First-principles data

| Compound | Symmetry | System | Functional | Remark | Result |
|---|---|---|---|---|---|
| Ni4 Ru1 Ta1 | F-43m, #216 | - | HSE06 | doubtful | lowest optical phonon at the zone centre (negative if imaginary) -145.2 cm⁻¹ |
| Cd2ScPd2 | C2/m | - | MACE-MPA-0 (machine-learned potential) | doubtful | lowest optical phonon at the zone centre (negative if imaginary) 61.70 cm⁻¹ |
| Ag1 Ca6 Pt1 | Amm2, #38 | +2.25% uniaxial strain along [010], other dimensions held | PET-OMAD-S (machine-learned potential) | - | lowest optical phonon at the zone centre (negative if imaginary) 53.79 cm⁻¹ |
| Mg1 S1 Se4 Zn4 | R3m, #160 | at 4.5 GPa | PBEsol | - | lowest optical phonon at the zone centre (negative if imaginary) 27.70 cm⁻¹; mean electronic relative permittivity 6.525; long-wavelength refractive index (mean over directions) 2.554; birefringence (extraordinary less ordinary index) -0.030 |
| Al1 Ga3 Rh4 Y2 | Amm2, #38 | - | MACE-MPA-0 (machine-learned potential) | - | lowest optical phonon at the zone centre (negative if imaginary) 62.50 cm⁻¹ |
| Ag1 Cs1 Po1 | P4/nmm, #129 | - | r2SCAN | - | lowest optical phonon at the zone centre (negative if imaginary) 16.46 cm⁻¹ |
| Ca1 Cl1 I1 | C2/m, #12 | at 2 GPa | PBEsol+D3 | - | lowest optical phonon at the zone centre (negative if imaginary) 42.02 cm⁻¹ |
| O5 Pd1 Ra1 Sr2 | Immm, #71 | - | PET-MAD-S 1.6 (machine-learned potential) | - | lowest optical phonon at the zone centre (negative if imaginary) -238.9 cm⁻¹ |
| Co4 Ga1 Y1 | F-43m, #216 | - | PBEsol | - | lowest optical phonon at the zone centre (negative if imaginary) 109.7 cm⁻¹ |
| C1 Sc2 Se1 | P6_3/mmc, #194 | - | HSE06 | - | lowest optical phonon at the zone centre (negative if imaginary) 106.6 cm⁻¹ |
| SrBrI | P4/nmm | - | PBEsol | - | lowest optical phonon at the zone centre (negative if imaginary) 36.75 cm⁻¹; mean electronic relative permittivity 4.271; long-wavelength refractive index (mean over directions) 2.067; birefringence (extraordinary less ordinary index) 0.009 |
| Be1 Hg2 Se5 Zn2 | I-4m2, #119 | +1.2% uniaxial strain along [100] | PBEsol | - | lowest optical phonon at the zone centre (negative if imaginary) 24.54 cm⁻¹ |